First-principles data

- La2C (P4/mmm): r2SCAN density of states within about 0.2 eV of the Fermi level 0.720 states/eV per atom, mean Fermi velocity 3.617 10⁵ m/s, Drude plasma energy (mean over directions) 3.262 eV, Drude plasma energy (in the basal plane) 3.151 eV, Drude plasma energy (along c) 3.474 eV, resistivity times mean free path, ρλ (mean over directions) 18.32 10⁻¹⁶ Ω m²
- Hf4AuCdC2 (P-6m2), on the lattice of Hf4AuZnC2: TPSS density of states within about 0.2 eV of the Fermi level 0.518 states/eV per atom
- InPdHf2 (P4/mmm): rSCAN density of states within about 0.2 eV of the Fermi level 0.724 states/eV per atom, mean Fermi velocity 4.028 10⁵ m/s
- Rh5Mg (R32): LDA density of states within about 0.2 eV of the Fermi level 1.375 states/eV per atom
- MnGe (P6/mmm), (10-10) face, 7.2 Å thick: PBEsol density of states within about 0.2 eV of the Fermi level 0.628 states/eV per atom, spin polarisation near the Fermi level -26.26 %, largest spin moment on one atom 2.037 μB
- RuTa5 (Cmmm), +3% axial strain in the [100] direction: HSE06 density of states within about 0.2 eV of the Fermi level 0.632 states/eV per atom, energy relative to the unstrained cell 7.645 meV/atom, uniaxial stress, positive in tension 5.456 GPa
- MoPAs (Cmc21): LDA density of states within about 0.2 eV of the Fermi level 0.172 states/eV per atom
- ordered TiS0.5Se0.5Te (Pm): r²SCAN+rVV10 density of states within about 0.2 eV of the Fermi level 0.348 states/eV per atom
- LaSe2 (P4/nmm): HSE06 density of states within about 0.2 eV of the Fermi level 0.130 states/eV per atom
- L12 ZrPt3 (Pm-3m), +1.5% biaxial strain in the (001) plane: HSE06 density of states within about 0.2 eV of the Fermi level 0.094 states/eV per atom, energy relative to the unstrained cell 7.836 meV/atom, mean in-plane stress, positive in tension 5.048 GPa
- NiMnN2 (I-42d), (110) face, 7.5 Å thick: HSEsol density of states within about 0.2 eV of the Fermi level 0.338 states/eV per atom
- Ti2BN (Cmcm), (001) face, 7.5 Å thick: r2SCAN density of states within about 0.2 eV of the Fermi level 0.578 states/eV per atom
- PdFe4Zr (F-43m): PBEsol density of states within about 0.2 eV of the Fermi level 0.989 states/eV per atom, spin polarisation near the Fermi level -22.68 %, shear modulus (Hill average) 95.86 GPa, Young's modulus (Hill average) 244.0 GPa, elastic constant C11 282.6 GPa, elastic constant C12 127.3 GPa
- Cd5TaSc4 (P4/mmm): r2SCAN density of states within about 0.2 eV of the Fermi level 0.796 states/eV per atom, shear modulus (Hill average) 31.26 GPa, Young's modulus (Hill average) 83.24 GPa, elastic constant C11 91.08 GPa, elastic constant C12 73.05 GPa, elastic constant C13 79.53 GPa
- Li3Mg (Pm-3m), in the unit cell of MgGa3: MVS density of states within about 0.2 eV of the Fermi level 0.394 states/eV per atom
- Nb5MoCu4 (P4/mmm): r2SCAN density of states within about 0.2 eV of the Fermi level 0.745 states/eV per atom
- Cu2ZrY (Amm2): HSE06 density of states within about 0.2 eV of the Fermi level 0.835 states/eV per atom, mean Fermi velocity 2.326 10⁵ m/s
- Pd3Sc2Mg (P4/mmm): AM05 (remark: doubtful) density of states within about 0.2 eV of the Fermi level 0.490 states/eV per atom
- Os2Mn2YLaP4 (C222): r2SCAN density of states within about 0.2 eV of the Fermi level 0.516 states/eV per atom
- V2CSb (P63/mmc): HISS density of states within about 0.2 eV of the Fermi level 0.447 states/eV per atom
- Cu2RhIrMo4 (P4/mmm): mBEEF density of states within about 0.2 eV of the Fermi level 1.037 states/eV per atom
- GaMo4C2As (P-6m2), in the unit cell of V4GaC2As: LAK density of states within about 0.2 eV of the Fermi level 0.515 states/eV per atom
- IrWO4 (Cmmm), +0.5% equibiaxial strain in (100): r2SCAN density of states within about 0.2 eV of the Fermi level 0.238 states/eV per atom, energy relative to the unstrained cell 0.919 meV/atom, mean in-plane stress, positive in tension 3.012 GPa
- Co2UGe2 (I4/mmm), +0.8% equibiaxial strain in (001): WC (remark: doubtful: the cells may be in different spin or electronic states, so their differences needn't come from the stated change) density of states within about 0.2 eV of the Fermi level 2.696 states/eV per atom, largest spin moment on one atom 0.000 μB
- AlHf4B2Te (P-6m2), in the unit cell of Hf4AlC2Te: HSE06 density of states within about 0.2 eV of the Fermi level 0.343 states/eV per atom
- MgTaCu2 (P4/mmm): LDA density of states within about 0.2 eV of the Fermi level 0.605 states/eV per atom, mean Fermi velocity 5.646 10⁵ m/s
- YTaB4 (P6/mmm): HSE06 density of states within about 0.2 eV of the Fermi level 0.125 states/eV per atom
- HgPb3Te4 (R3m), in the unit cell of Cd3HgTe4: PBEsol (remark: doubtful) density of states within about 0.2 eV of the Fermi level 0.303 states/eV per atom
- Sn2InPdBa (I4mm), (100) face, 7.3 Å thick: HISS (remark: doubtful) density of states within about 0.2 eV of the Fermi level 0.392 states/eV per atom
- Sc4GeSe3 (Cmmm): HISS density of states within about 0.2 eV of the Fermi level 0.289 states/eV per atom, shear modulus (Hill average) 57.66 GPa, Young's modulus (Hill average) 141.7 GPa, Poisson's ratio (Hill average) 0.229, longitudinal speed of sound in a polycrystal 5.740 km/s, transverse speed of sound in a polycrystal 3.403 km/s
- Nb4N3 (Cmmm): PBEsol density of states within about 0.2 eV of the Fermi level 0.442 states/eV per atom
- MoAs2 (C2/m), in the unit cell of TaAs2: PBEsol density of states within about 0.2 eV of the Fermi level 0.424 states/eV per atom